Calculated properties

r2SCAN+rVV10 run on calcite-structured calcium carbonate (101̄4) covered by thallium(0001) (remark: this method failed a lab check: a work of adhesion's change between two substrates) finished: work of separation W_sep = 0.34 J m-2, work of adhesion (limited to the metal's work of cohesion) = 0.34 J m-2, contact angle θ = 106 deg
r²SCAN run on CoSn₄ (Ccce) finished: density ρ = 7.92 g/cm^3
r²SCAN run on Hf₂Nb₉Tc (Pmma), (1 1 6) surface plane finished: work function = 4.51 eV
r²SCAN run on Am₃LaN₄ (Cmmm) finished: on-site magnetic moment m_La = 0.08 Bohr magnetons
GGA-PBEsol run on InLuSe₂ (R3m), +1% biaxial strain in the (0001) plane finished: calculated bandgap energy = 0.25 eV
r²SCAN run on Ac₂As₂N₂U (C2/m) finished: closest U–N contact distance = 1.91 angstrom, closest Ac–N contact distance = 2.63 angstrom, closest U–As contact distance = 2.92 angstrom
r2SCAN with spin–orbit coupling run on Cr₂Pd₉Sb (P4/mmm) finished: magnetic anisotropy constant K = -0.11 MJ/m³, magnetocrystalline anisotropy (MCA) = -0.065 meV per magnetic atom
r2SCAN+rVV10 run on Y6Ge2SbTe3 (C2/m) finished: normalized first moment of the occupied Sb 5s projected density of states about EF = -9.78 eV, 5p-projected electron count per Sb site in the occupied bands = 3.9, normalized first moment of the occupied Sb 5p projected density of states about EF = -2.80 eV, 5s-projected electron count per Te site in the occupied bands = 1.7, normalized first moment of the occupied Te 5s projected density of states about EF = -12.27 eV, 5p-projected electron count per Te site in the occupied bands = 4.6
r2SCAN+U run on InLiMo₃O₈ (P3m1), at 600 K finished: lattice thermal conductivity κL of an individual 100 nm crystallite along the a axis = 6.2 W/(m·K), intragrain lattice thermal conductivity along b for a grain size of 100 nm = 6.2 W/(m·K), κL along c in a single 100 nm grain = 3.1 W/(m·K)
r2SCAN+rVV10 run on HfSc₃Te₈Tl₃ (R3̄m) finished: average QTAIM atomic volume of Tl = 31.5 Å3, average QTAIM atomic volume of Sc = 11.9 Å3, average QTAIM atomic volume of Hf = 15.2 Å3, average QTAIM atomic volume of Te = 42.0 Å3
r²SCAN run on Ge₂O₇Sr₂Zn melilite finished: ΔE(VB1–VB2) = 0.00 eV
r2SCAN+rVV10 with HSE06 band edges run on MgGeTe2 (R-3m), Sm on Ge's site, in the growth that favours it most finished: charge-state +1 formation energy (EF at the VB maximum) = -0.22 eV, charge-state 0 formation energy (EF at the VB maximum) = 0.41 eV
r²SCAN run on Ga₃RuSc₄ (Pmm2) finished: hyperbolic bandwidth = 0.00 eV, average interband ε₂ between 800 and 2500 nm = 38
PET-OMat-S (machine-learned potential) run on Cu4Ru2NiAl9 (P4mm) finished: bulk modulus = 128 GPa
r²SCAN run on In₄IrPtSc₂ (Amm2) finished: optical absorption per unit volume of a small spherical particle in water between 400 and 700 nm = 13 μm²/μm³, optical absorption per unit volume of a small spherical particle in water between 700 and 1350 nm = 4.9 μm²/μm³
PBEsol+U run on Li5CuO4 (C2/m) finished: calculated bandgap energy = 1.12 eV
r2SCAN with HSE06 band edges run on Y3ONS2 (C2/m), N on S's site, site 4i at 0.22 0 0.15 finished: full width at half maximum of the emission band at 300 K for electron capture at charge 0 = 0.48 eV
r²SCAN run on Co₂Mg₃Y (P6/mmm) finished: E_form = 0.19 eV/atom
r²SCAN run on ZrNbBi (I4/mmm) finished: volume per atom = 22.5 Å³ per atom
r2SCAN+rVV10 run on CdCsGdTe₃ (Cmcm), at 300 K finished: median velocity of phonons carrying heat along the best-conducting direction = 1.1 km/s, median τ of heat-carrying phonons along the κ_max direction = 12 ps
HSE run on AsIn₆N₄P (P3m1), neutral point defect As_{In} (site 5 of 6), 36-atom cell (remark: doubtful) finished: net spin magnetisation per cell = 0.000 Bohr magnetons
r2SCAN+U run on CrO₆PrTe (P3̄1c) (remark: 4f levels left out) finished: calculated bandgap energy = 3.16 eV
HSE run on BeKTe₃Ti (P2₁/m) finished: calculated Eg (direct) = 0.78 eV
r²SCAN run on Ga₂NbV₃ (C2/m) finished: D(EF) = 0.55 per eV per atom